When ScTe5 [Cmcm] is calculated with r2SCAN+rVV10, the states at the Fermi level per eV per atom of its element (Sc 3d) is 0.20, the states at the Fermi level per eV per atom of its element (Te 5s) is 0.009 and the states at the Fermi level per eV per atom of its element (Te 5p) is 0.25. We ran r²SCAN on ordered Ta0.5Nb2.5C2 [C2/m] and found that its states at the Fermi level per eV per atom of its element (Ta 5d) is 0.26, its states at the Fermi level per eV per atom of its element (Nb 4d) is 0.44 and its states at the Fermi level per eV per atom of its element (C 2p) is 0.070.